With PET-MAD-S 1.6 (machine-learned potential), we obtain for Mg₂CdSnS₄ [R3m] a lowest zone-centre optic mode frequency (negative when imaginary) of 55.39 cm-1.

Calculations on Fr₂AgGaF₆ [Fm-3m] ((111)-plane biaxial strain: -1.5%) with DFT (PBEsol) yield a lowest zone-centre optic mode frequency (negative when imaginary) of 57.03 cm-1.

Calculations on Mg₂PbGeSb₄ [I-4] with MACE-MPA-0 (machine-learned potential) yield a lowest zone-centre optic mode frequency (negative when imaginary) of 33.40 cm-1.

With rVV10, we obtain for GeZr₄S₃Se₇ [P3m1] (in the unit cell of HfZr₄S₃Se₇) a lowest zone-centre optic mode frequency (negative when imaginary) of 13.00 cm-1.

With DFT (PBEsol), we obtain for Zn₂ScPd₃ [P4/mmm] a lowest zone-centre optic mode frequency (negative when imaginary) of 91.28 cm-1.

Calculations on Cu₂MgSnSSe₃ [Cm] with DFT (PBEsol) yield a lowest zone-centre optic mode frequency (negative when imaginary) of 54.68 cm-1.

With PET-OMat-S (machine-learned potential), we obtain for InAl₄P₄Sb [R3m] a lowest zone-centre optic mode frequency (negative when imaginary) of 39.08 cm-1.

With DFT (r2SCAN), we obtain for In₃N₂P [P3m1] a lowest zone-centre optic mode frequency (negative when imaginary) of 36.54 cm-1.

Calculations on Cu3Au-type Pt₃In ((111)-plane biaxial strain: +1.6%) with PET-OMAD-S (machine-learned potential) yield a lowest zone-centre optic mode frequency (negative when imaginary) of 99.20 cm-1.

Calculations on ZrNbNiSi3 [Amm2] with DFT (r2SCAN) yield a lowest zone-centre optic mode frequency (negative when imaginary) of 125.1 cm-1.

With PET-OMAD-S (machine-learned potential), we obtain for In3Al2N2P3 [R3m] (+1.2% uniaxial strain along [1-100]) a lowest zone-centre optic mode frequency (negative when imaginary) of 38.62 cm-1.

Calculations on Ba2Fe2Rh2As3P [C2] with MACE-MPA-0 (machine-learned potential) yield a lowest zone-centre optic mode frequency (negative when imaginary) of 52.21 cm-1.